Computed values

CaV(CO3)2 in R-3, at 300 K by r2SCAN+U => cubic forces at classical thermal displacements percent of harmonic 13, four phonon percent of heat carrying phonons scattering 14, tunnelling percent of conductivity 5
a-ZrO2-TiO2-SiO2 (molar ratio 39:35:26) by r2SCAN+rVV10 (remark: a learned potential made the glass) => harmonic heat capacity (100 K) 0.212 J/(g K), harmonic heat capacity (150 K) 0.337 J/(g K), harmonic heat capacity (200 K) 0.436 J/(g K), harmonic heat capacity (250 K) 0.513 J/(g K), harmonic heat capacity (300 K) 0.572 J/(g K), harmonic heat capacity (400 K) 0.652 J/(g K)
BeSnPBi in Cc, monoclinic by DFT (r2SCAN) => bulk modulus 59 GPa
KCaHoBr6 in P-31c, trigonal by r2SCAN+rVV10 => formation energy -2.17 eV/atom
Y2GeO5 in P21/c, monoclinic by DFT (r2SCAN) => vibrational free energy (50 K) 67 meV/atom, vibrational free energy (100 K) 65 meV/atom, vibrational free energy (200 K) 56 meV/atom, vibrational free energy (298 K) 40 meV/atom, vibrational free energy (600 K) -46 meV/atom, vibrational free energy (1000 K) -216 meV/atom
LiNiO2 in C2/c by AM05 => density of states within about 0.2 eV of the Fermi level 0.199 states/eV per atom, spin polarisation near the Fermi level 87.91 %, largest spin moment on one atom 0.711 μB
YBiSe3 in P21/m, monoclinic, Y-on-Bi antisite defect (Y_Bi), in the growth regime where the defect forms most readily by r2SCAN+rVV10 with HSE06 band edges => formation energy with Fermi level in mid gap -0.06 eV
LiCa6Co(SeO3)8 in I-4 by r2SCAN+U => density 3.43 g/cm³, energy above competing phases 28 meV/atom
Cd4BeSe5 in I-4, tetragonal by r2SCAN+rVV10 with HSE06 band edges => p type limit above valence band -0.29 eV, n type limit below conduction band -0.50 eV
In3N2P in Cmc21, orthorhombic, Pb at the In position (Pb_In) (site 3 of 3), 1 in every 12 substituted by PET-OMat-S (machine-learned potential) => substitution energy 1.28 eV
Ti3Rh2Pd in P4/mmm, tetragonal by r2SCAN+rVV10 => volume 14.9 Å³/atom
CrMn2Ru3 in C2/c, monoclinic, recoil-free γ-ray resonance absorption by ruthenium-99 by DFT (r2SCAN) => mean isomer shift against Ru metal 0.01 mm/s
Ba6SbAs2I3 in C2/m, monoclinic by r2SCAN+rVV10 => electrons per atom (filled shells, As 4s) 1.8, band centre from the valence band top (filled shells, As 4s) -8.37 eV, electrons per atom (filled shells, As 4p) 5.0, band centre from the valence band top (filled shells, As 4p) -0.43 eV, electrons per atom (filled shells, I 5p) 5.7, band centre from the valence band top (filled shells, I 5p) -3.61 eV
Ag3SbSe2S2 in C2, monoclinic, negative charge carriers (e⁻) by r2SCAN with spin–orbit coupling (remark: The undoped crystal's own electrons and holes change the coefficient by 10 μV/K or more up to 10¹⁸ per cm³ at 900 K, and the second set's often at heavier doping and lower temperature too. Those values hang on the gap, and on giving electrons and holes the same relaxation time. r2SCAN usually makes a gap too narrow. HSE06 gives these bands a gap of 1.07 eV) => highest power factor over relaxation time (300 K) 2.8 ×10¹⁰ W/(m K² s), highest power factor over relaxation time (600 K) 11 ×10¹⁰ W/(m K² s), highest power factor over relaxation time (900 K) 16 ×10¹⁰ W/(m K² s)
Ca2Ir2Si2C in C2/m, monoclinic by DFT (r2SCAN) => mean Bader charge (Ca) 1.40 e, mean Bader charge (Ir) -1.20 e, mean Bader charge (Si) 0.27 e, mean Bader charge (C) -0.92 e
AgPd(SO4)2 in P-1, triclinic by DFT (r2SCAN) => energy above hull 18 meV/atom, cohesive energy 3.99 eV/atom, density 4.71 g/cm³
Er2Ni2Al in Immm, orthorhombic by DFT (r2SCAN) (remark: 4f levels left out) => theoretical band gap 0.00 eV
NaMgF3 in Pnma by DFT (r2SCAN) => mean Bader charge (Na) 0.91 e, mean Bader charge (Mg) 1.79 e, mean Bader charge (F) -0.90 e
CaLuTeSe in R3m, rhombohedral by DFT (PBEsol) => formation energy -1.60 eV/atom
L12 MnNi3(311) surface in Pm-3m, cubic, film 6.3 angstroms in thickness by vdW-DF => magnetic moment 1.34 μB/atom
VWSe3Te in P3m1 by r2SCAN+rVV10 => largest spin moment on one atom 1.058 μB
a-Nb28.57O71.43, Ag at the Nb position (Ag_Nb), average over sites by hybrid DFT (HSE06) (remark: this method failed its lab check; a learned potential made the glass) => transition level above valence band (-2/-4) 2.10 eV, transition level below conduction band (-2/-4) 2.22 eV, transition level above valence band (0/-3) 1.94 eV, transition level below conduction band (0/-3) 2.37 eV, transition level above valence band (-1/-4) 2.13 eV, transition level below conduction band (-1/-4) 2.19 eV
YbRu3B2 in P6/mmm, hexagonal by DFT (r2SCAN) => colour CIELAB (L*) 76, colour CIELAB (a*) 7, colour CIELAB (b*) 8, colour CIELAB (C*) 11
Sc3SnS6 in R-3, rhombohedral by DFT (r2SCAN) => theoretical least direct gap with spin-orbit coupling 0.40 eV